r²SCAN+rVV10, from the Fermi surface run on hafnium tritelluride (space group P2_1/m, no. 11) finished: mean plasma frequency = 3.61 eV